Simulation summary

compound & symmetry & functional & result \\
\hline
TaNbMo2Co8 & #156 & DFT (PBEsol) & unit-cell volume 142.8 Å³; number of formula units Z 1 \\
RhCuSe4 & P2/m & DFT (r2SCAN) & unit-cell volume 124.0 Å³; number of formula units Z 1 \\
MgAl3Si8 & #166 & PET-OMat-S (machine-learned potential) & conventional cell volume (hexagonal axes, 36 atoms) 652.7 Å³ \\
CdGeBi2 & #115 & DFT-LDA & volume of the conventional unit cell 106.0 Å³; number of formula units Z 1 \\
RbNaAuBi & #40 & DFT (PBEsol) & unit cell volume (Z = 4) 523.9 Å³ \\
ordered Sn0.25Ge0.75Te & #8 & SevenNet-l3i5 (machine-learned potential) & unit-cell volume 474.8 Å³; number of atoms in the cell 16 \\
CuBe2GaS4 & #82 & DFT (r2SCAN) & cell volume V 261.4 Å³; number of formula units Z 2 \\
Ca4PdAl3 & #25 & DFT (r2SCAN) & volume of the unit cell 216.3 Å³; number of formula units Z 1 \\